Calculated properties

Formula	Symmetry	Theory	Result
Ga2Al2NAs3	P-4m2	GFN1-xTB (tight binding)	volume of the unit cell (8 atoms) 157.9 Å³; volume per atom 19.74 Å³
low-cristobalite GaO4P	-	PBE	cell volume 360.6 Å³; number of formula units Z 4
BaCa2N4SrZn2	Amm2	r2SCAN	unit-cell volume 373.6 Å³; number of formula units Z 2
Mn3Nb6O11	P-3m1	r2SCAN	unit cell volume (Z = 1) 243.6 Å³
I3NaSn	Imm2	r2SCAN+rVV10	cell volume (Z = 2) 382.4 Å³
As3Be2CsMg2	Pmmm	SevenNet-l3i5 (machine-learned potential)	volume of the unit cell (8 atoms) 189.0 Å³
AlBN2	Aem2	r2SCAN+rVV10	cell volume V 161.4 Å³; number of formula units Z 4
Al20LaV2	Fd-3m	RPBE	cell volume V (184 atoms) 3172 Å³